First-principles data

Ba3Ni2Ge2H3F (space group Imm2, no. 44) by r²SCAN => spin polarisation of the current, negative for the minority spin 0.00 %, lowest plasma frequency of any direction 0.08 eV, highest plasma frequency of any direction 3.57 eV, resistivity times mean free path 33.4 10⁻¹⁶ Ω m², resistivity times mean free path, along the best axis 22.1 10⁻¹⁶ Ω m², root-mean-square Fermi velocity 5.57 10⁵ m/s
AuCu3-type ScIn3 (space group Pm-3m, no. 221) by r²SCAN => spin polarisation of the current, negative for the minority spin 0.00 %, lowest plasma frequency of any direction 6.17 eV, highest plasma frequency of any direction 6.17 eV, resistivity times mean free path 11.4 10⁻¹⁶ Ω m², resistivity times mean free path, along the best axis 11.4 10⁻¹⁶ Ω m², resistivity times mean free path, along the worst axis 11.4 10⁻¹⁶ Ω m²
MgTa3N4 (space group P6_3/mmc, no. 194) by r²SCAN => spin polarisation of the current, negative for the minority spin 0.00 %, lowest plasma frequency of any direction 2.13 eV, highest plasma frequency of any direction 3.56 eV, resistivity times mean free path 17.0 10⁻¹⁶ Ω m², resistivity times mean free path, along the best axis 13.7 10⁻¹⁶ Ω m², resistivity times mean free path, along the worst axis 33.8 10⁻¹⁶ Ω m²
SrTaN2 (space group R-3m, no. 166) by r²SCAN => spin polarisation of the current, negative for the minority spin 0.00 %, lowest plasma frequency of any direction 4.17 eV, highest plasma frequency of any direction 5.51 eV, resistivity times mean free path 12.2 10⁻¹⁶ Ω m², resistivity times mean free path, along the best axis 10.5 10⁻¹⁶ Ω m², resistivity times mean free path, along the worst axis 18.1 10⁻¹⁶ Ω m²